Compound & Symmetry & Functional & Result \\
\hline
HfSc5Ru4Ni2 & I4/mmm & r²SCAN & unit cell volume 387.5 Å³; number of atoms in the cell 24 \\
CuInO2 & P4mm & SevenNet-l3i5 (machine-learned potential) & conventional cell volume (Z = 1) 55.43 Å³; volume per atom 13.86 Å³ \\
Ag2TlPO4 & I-42m & HSE06 & unit cell volume (16 atoms) 244.5 Å³ \\
Sr2PBr & I4_1/amd & LDA & cell volume V (16 atoms) 462.3 Å³ \\
LaMgI5 & Cmcm & r²SCAN+rVV10 & unit cell volume (Z = 4) 1063 Å³ \\
Co8Ni2Pt & C2/m & PET-OMat-S (machine-learned potential) & unit-cell volume (Z = 2) 249.3 Å³ \\
ZrVO4 & C2/m & r²SCAN+U & unit cell volume 315.4 Å³; number of atoms in the cell 24 \\
NbW & Cmmm & PET-OMAD-S (machine-learned potential) & volume of the conventional unit cell (4 atoms) 66.02 Å³; volume per atom 16.51 Å³ \\